When AgCu$_2$PS$_4$ in Pmn2$_1$ is calculated with r2SCAN, the thermal pressure slope ∂P$_{th}$/∂T along a at room temperature is 3.2 MPa/K, the thermal pressure coefficient along the b axis at room temperature is 2.6 MPa/K and the thermal pressure slope ∂P$_{th}$/∂T along c at room temperature is 2.8 MPa/K. When SiO2 in I-42d is calculated with r2SCAN, the thermal pressure slope ∂P$_{th}$/∂T along a at room temperature is 0.61 MPa/K, the thermal pressure coefficient along the b axis at room temperature is 0.61 MPa/K and the thermal pressure slope ∂P$_{th}$/∂T along c at room temperature is -0.16 MPa/K. We ran r2SCAN on MnCoGe in P3m1 and found that its thermal pressure slope ∂P$_{th}$/∂T along a at room temperature is 5.8 MPa/K, its thermal pressure coefficient along the b axis at room temperature is 5.8 MPa/K and its thermal pressure slope ∂P$_{th}$/∂T along c at room temperature is 2.7 MPa/K. When Ag$_2$MgSnS$_4$ in I$\bar{4}$ is calculated with r2SCAN, the thermal pressure slope ∂P$_{th}$/∂T along a at room temperature is 1.0 MPa/K, the thermal pressure coefficient along the b axis at room temperature is 1.0 MPa/K and the thermal pressure slope ∂P$_{th}$/∂T along c at room temperature is 0.83 MPa/K. When MgVO$_3$ in Cmcm is calculated with r2SCAN+U, the thermal pressure slope ∂P$_{th}$/∂T along a at room temperature is 0.96 MPa/K, the thermal pressure coefficient along the b axis at room temperature is 0.09 MPa/K and the thermal pressure slope ∂P$_{th}$/∂T along c at room temperature is 0.73 MPa/K. When Cu2HgO4 in I41/a is calculated with r2SCAN, the thermal pressure slope ∂P$_{th}$/∂T along a at room temperature is 3.7 MPa/K, the thermal pressure coefficient along the b axis at room temperature is 3.7 MPa/K and the thermal pressure slope ∂P$_{th}$/∂T along c at room temperature is 3.6 MPa/K. We ran r2SCAN on Co$_3$In$_2$S$_2$ in R$\bar{3}$m and found that its thermal pressure slope ∂P$_{th}$/∂T along a at room temperature is 3.4 MPa/K, its thermal pressure coefficient along the b axis at room temperature is 3.4 MPa/K and its thermal pressure slope ∂P$_{th}$/∂T along c at room temperature is 4.5 MPa/K. When B$_{13}$C$_2$ in R$\bar{3}$m is calculated with r2SCAN, the thermal pressure slope ∂P$_{th}$/∂T along a at room temperature is 1.1 MPa/K, the thermal pressure coefficient along the b axis at room temperature is 1.1 MPa/K and the thermal pressure slope ∂P$_{th}$/∂T along c at room temperature is 2.2 MPa/K. We ran r2SCAN+rVV10 on CuCd2GaTe4 in I-42m and found that its thermal pressure slope ∂P$_{th}$/∂T along a at room temperature is 1.1 MPa/K, its thermal pressure coefficient along the b axis at room temperature is 1.1 MPa/K and its thermal pressure slope ∂P$_{th}$/∂T along c at room temperature is 1.1 MPa/K. We ran r2SCAN on Sc$_4$Ge$_2$O in I4/mmm and found that its thermal pressure slope ∂P$_{th}$/∂T along a at room temperature is 2.4 MPa/K, its thermal pressure coefficient along the b axis at room temperature is 2.4 MPa/K and its thermal pressure slope ∂P$_{th}$/∂T along c at room temperature is 6.4 MPa/K. We ran r2SCAN on V$_3$B$_4$ in Immm and found that its thermal pressure slope ∂P$_{th}$/∂T along a at room temperature is 4.1 MPa/K, its thermal pressure coefficient along the b axis at room temperature is 5.0 MPa/K and its thermal pressure slope ∂P$_{th}$/∂T along c at room temperature is 4.4 MPa/K.